First-principles data

r2SCAN+rVV10 run on HfBi in Pmmn, No. 59 finished: 450 nm reflectance = 46 %, 550 nm reflectance = 47 %, 633 nm reflectance = 46 %, 650 nm reflectance = 46 %
r2SCAN+rVV10 run on CuGa2AsTe2 in I-4m2, No. 119, T = 300 K finished: wavenumber below which modes carry 50% of the heat in a polycrystal with 100 nm grains = 60 cm^-1, wavenumber below which modes carry 90% of the heat in a polycrystal with 100 nm grains = 114 cm^-1
r2SCAN run on ScRhAuZn in I-4m2, No. 119 finished: number of 3d electrons per scandium atom in filled states = 2.0, Sc 3d-band center vs. E_F (occupied states) = -2.74 eV, number of 4d electrons per rhodium atom in filled states = 8.6, Rh 4d-band center vs. E_F (occupied states) = -2.36 eV, number of 5d electrons per gold atom in filled states = 9.6, Au 5d-band center vs. E_F (occupied states) = -5.54 eV
HSE06 run on InAl3N3Sb in Pm finished: E_f = -0.52 eV/atom
r2SCAN + spin-orbit coupling run on CaTiSiO5 in C2/c, No. 15, electrons finished: thermopower at 600 K for a doping level of 1e+18 cm⁻³ = -785 μV/K, thermopower at 600 K for a doping level of 1e+19 cm⁻³ = -587 μV/K, thermopower at 600 K for a doping level of 1e+20 cm⁻³ = -390 μV/K, thermopower at 600 K for a doping level of 1e+21 cm⁻³ = -206 μV/K
r2SCAN+rVV10 run on fcc cobalt(100) grown on aluminum nitride (10-10) finished: minimum interfacial distance = 2.05 angstrom, interfacial dipole = 0.330 eV
r2SCAN+rVV10 run on Na2TlBr5 in Cmcm finished: theoretical E_g (direct) = 1.16 eV, theoretical band-gap energy (incl. SOC) = 1.07 eV
r2SCAN+rVV10 run on CsRb5Bi2 in P3m1, No. 156 finished: stiffness matrix element C11 = 20.1 GPa, stiffness matrix element C12 = 9.3 GPa, stiffness matrix element C13 = 3.5 GPa, stiffness matrix element C33 = 23.2 GPa, stiffness matrix element C44 = 3.5 GPa, stiffness matrix element C14 = 0.1 GPa